MnPd₃Te₈ (space group C2/m, monoclinic) was studied in r²SCAN+rVV10, where its states at the Fermi level equals 0.48 per eV per atom.
Sc₃PtSn₃ (space group C2/m, monoclinic) was studied in r2SCAN meta-GGA, where its states at the Fermi level equals 0.54 per eV per atom.
SrAg₄Al₉ (space group I4/mcm, tetragonal) was studied in r2SCAN meta-GGA, where its states at the Fermi level equals 0.40 per eV per atom.
Within r2SCAN meta-GGA, Ba₂Pd₅As₃ (space group Ibam, orthorhombic) is found to have a states at the Fermi level of 0.62 per eV per atom.
CoTeSe (space group P2₁3, cubic) was studied in r2SCAN meta-GGA, where its states at the Fermi level equals 0.31 per eV per atom.
Ta₂Ni₃Rh₃ (space group Pmmm, orthorhombic) was studied in r2SCAN meta-GGA, where its states at the Fermi level equals 0.51 per eV per atom.
Within r2SCAN meta-GGA, Hf₃Ga₃Al₂ (space group Cmcm, orthorhombic) is found to have a states at the Fermi level of 0.31 per eV per atom.
Within r2SCAN meta-GGA, Ca₂Co₂GaC (space group Immm, orthorhombic) is found to have a states at the Fermi level of 0.44 per eV per atom.
Within r2SCAN meta-GGA, Fe₂Al₃ (space group I4/mmm, tetragonal) is found to have a states at the Fermi level of 0.54 per eV per atom.
Within r2SCAN meta-GGA, Mg (space group I4/mmm) is found to have a states at the Fermi level of 0.39 per eV per atom.
HfMn₂ (space group P6₃/mmc, hexagonal) was studied in r2SCAN meta-GGA, where its states at the Fermi level equals 0.69 per eV per atom.
Within r2SCAN meta-GGA, ScHf2NiCu2Al3 (space group Amm2) is found to have a states at the Fermi level of 0.51 per eV per atom.
Y₃CoGe₂ (space group Pnma, orthorhombic) was studied in r2SCAN meta-GGA, where its states at the Fermi level equals 0.45 per eV per atom.
U₄Ru₇Ge₆ (space group Im3̄m, cubic) was studied in r2SCAN meta-GGA, where its states at the Fermi level equals 1.12 per eV per atom.
Within r2SCAN meta-GGA, La2Pd5 (space group Cccm) is found to have a states at the Fermi level of 0.31 per eV per atom.
La₂Y₃Ag₃ (space group Immm, orthorhombic) was studied in r2SCAN meta-GGA, where its states at the Fermi level equals 1.17 per eV per atom.
Within r2SCAN meta-GGA, Mg₁₄ZnSn (space group Amm2, orthorhombic) is found to have a states at the Fermi level of 0.39 per eV per atom.
Within r²SCAN+rVV10, NiCrSe4 (space group P2/m) is found to have a states at the Fermi level of 0.39 per eV per atom.
Ba₃Rh₇B₂ (space group R3̄m, rhombohedral) was studied in r2SCAN meta-GGA, where its states at the Fermi level equals 0.52 per eV per atom.
La₆CP₂Se₃ (space group C2/m, monoclinic) was studied in r²SCAN+rVV10, where its states at the Fermi level equals 0.35 per eV per atom.
MnPd₄Al₃ (space group R3̄m, rhombohedral) was studied in r2SCAN meta-GGA, where its states at the Fermi level equals 0.32 per eV per atom.
Within r2SCAN meta-GGA, Y₂B₄C (space group Immm, orthorhombic) is found to have a states at the Fermi level of 0.22 per eV per atom.
EuPdH3 (space group Pm-3m) was studied in r2SCAN meta-GGA, where its states at the Fermi level equals 0.26 per eV per atom.
Within r2SCAN meta-GGA, LaPtAuIn2 (space group P4/nmm) is found to have a states at the Fermi level of 0.55 per eV per atom.